[r²SCAN] FeMnZrP2 (I-4m2, tetragonal): cell volume V (Z = 2) = 128.7 Å³